We ran r2SCAN+rVV10 on TlUTe2Cl (P21/m) and found that its net moment is 0.00 μB/formula unit.

We ran r2SCAN+U on MoFeLi3O5 (No. 4) and found that its net moment is 0.00 μB/formula unit.

We ran r2SCAN+rVV10 on ZrSiPo (No. 129) and found that its net moment is 0.00 μB/formula unit.

When ZnBiBa2O6 (No. 225) is calculated with DFT-r2SCAN, the net moment is 0.97 μB/formula unit.

We ran r2SCAN+rVV10 on Au2Sr5O8 (No. 139) and found that its net moment is 0.00 μB/formula unit.

We ran revPBE on gadolinium vanadate (No. 141) (remark: in its own antiferromagnetic order) and found that its net moment is 0.00 μB/formula unit.

When Gd5Si3 (No. 193) is calculated with vdW-DF-cx, the net moment is 37.10 μB/formula unit.

We ran DFT-r2SCAN on Pb2Yb (No. 65) and found that its net moment is 0.00 μB/formula unit.

When Cr23C6-type Fe23B6 (No. 225) is calculated with DFT-r2SCAN, the net moment is 57.20 μB/formula unit.

When Cu2NiEu (No. 160) is calculated with DFT-r2SCAN (remark: another spin order may be lower), the net moment is 7.03 μB/formula unit.

When Tl3SbTeSe2 (No. 8) is calculated with r2SCAN+rVV10, the net moment is 0.00 μB/formula unit.

We ran r2SCAN+rVV10 on Co2SrO3 (No. 65) (remark: another spin order may be lower) and found that its net moment is 2.50 μB/formula unit.

We ran BEEF-vdW on NdRh2P2 (P4/nmm) (remark: other calculations of this phase find no net moment) and found that its net moment is 3.43 μB/formula unit.

We ran DFT-r2SCAN on monazite-type calcium selenate and found that its net moment is 0.00 μB/formula unit.

When K2NiBr6 (P21/c) is calculated with r2SCAN+rVV10, the net moment is 0.00 μB/formula unit.

When InFe6Sb (No. 123) is calculated with HSE12 (remark: another spin order may be lower), the net moment is 17.99 μB/formula unit.

When TcMoN (No. 129) is calculated with DFT-PBEsol, the net moment is 0.00 μB/formula unit.

We ran DFT-r2SCAN on NpAcO5 (No. 71) and found that its net moment is 0.00 μB/formula unit.

We ran HSE06+D3 on YSbSe4 (No. 7) and found that its net moment is 0.00 μB/formula unit.

When cobalt arsenic sulfide (No. 198) is calculated with DFT-r2SCAN, the net moment is 0.00 μB/formula unit.

We ran DFT-HSE06 on RhIr3S6 (R3) and found that its net moment is 0.00 μB/formula unit.

We ran DFT-r2SCAN on CrMnOsAl (F-43m) and found that its net moment is 0.03 μB/formula unit.

When Mg2Li (No. 164) is calculated with DFT-r2SCAN, the net moment is 0.00 μB/formula unit.

We ran DFT-r2SCAN on BaMgPdPtO6 (P-31m) and found that its net moment is 0.00 μB/formula unit.

When LiCu3HfS4 (P-43m) is calculated with DFT-r2SCAN, the net moment is 0.00 μB/formula unit.

We ran r2SCAN+rVV10 on KSbSeS (Cc) and found that its net moment is 0.00 μB/formula unit.

When CaAs2P (No. 2) is calculated with DFT-r2SCAN, the net moment is 0.00 μB/formula unit.

When AuPd2Mg3 (No. 65) is calculated with DFT-r2SCAN, the net moment is 0.00 μB/formula unit.

When CoMn3 (No. 123) is calculated with DFT-PBE (remark: doubtful), the net moment is 5.79 μB/formula unit.

When Al4Fe5Si (No. 123) is calculated with DFT-r2SCAN, the net moment is 2.69 μB/formula unit.

We ran DFT-r2SCAN on BaMgTe2O6 (Cmcm) and found that its net moment is 0.00 μB/formula unit.

We ran DFT-r2SCAN on TmHF2 (No. 164) (remark: 4f moments left out) and found that its net moment is 0.00 μB/formula unit.